First-principles data

formula, symmetry, system, experiment, theory, "r2SCAN-BTE phonon thermal conductivity at 300 K, maximised over all directions [W m-1 K-1]", "lattice contribution to the thermal conductivity at 300 K (directional average, single isotope per element, r2SCAN + BTE) [W m-1 K-1]", "four-phonon contribution to the total scattering rate of heat-carrying phonons at 300 K (BTE, r2SCAN) [%]", thermal-conductivity-weighted median phonon mean free path at 300 K from r2SCAN BTE calculations [nm], "κ_ph,a (300 K, r2SCAN BTE) [W m-1 K-1]", r2SCAN lattice thermal conductivity κ_L in the b direction at 300 K from the phonon Boltzmann equation [W m-1 K-1]
rutile SnO2, P42/mnm, temperature: 300, "thermal conductivity = 55 W/(m K) (rutile, in the basal plane)", r²SCAN, 59.92, 48.77, 4.0, 80.3, 39.25, 39.25